Simulation summary

MoTaRbSe4 (Pmm2), neutral vacant selenium site (Va_Se), selenium chemical potential at its upper limit by r2SCAN+rVV10 => energy of formation 3.22 eV
cubic TiC, neutral vacant carbon site (Va_C), carbon chemical potential at its upper limit by DFT (r2SCAN) => energy of formation 0.71 eV
LaPd2GaGe (P4/nmm), neutral Pd vacancy (5-fold site), 30-atom cell, from the pure elements by PET-OMAD-S (machine-learned potential) => energy of formation 1.50 eV
Cu4ZrMg3 (R-3m), neutral vacant magnesium site (Va_Mg) (8-fold site), supercell size: 32 atoms, reference: pure elements by DFT (r2SCAN) => energy of formation 2.05 eV
In2Al4P5Sb (P3m1), neutral Al interstitial, 36-atom cell, from the pure elements by DFT (PBEsol) => energy of formation 2.38 eV
Ti11Ba4O26 (P1), neutral vacant titanium site (Va_Ti), 1a position, fractional coordinates 0.12, 0.87, 0.32, titanium-rich environment by DFT (r2SCAN) => energy of formation 11.65 eV
Sn3Ag2Ba (P6/mmm), neutral vacant barium site (Va_Ba), supercell size: 36 atoms, reference: pure elements by vdW-DF3-opt1 (remark: doubtful: it includes the strain energy of another functional's geometry) => energy of formation 3.01 eV
Ge4TeSe3 (Pmn21), neutral Te vacancy, Te-rich by r2SCAN+rVV10 => energy of formation 1.64 eV